{"formula": "neodymium niobium oxide (Nd₃NbO₇)", "sg": "Pnma", "xc": "r²SCAN", "mh* (∥ c) [mₑ]": 1.6, "hole effective mass along b [mₑ]": 2.2, "a-axis hole effective mass [mₑ]": 8.7}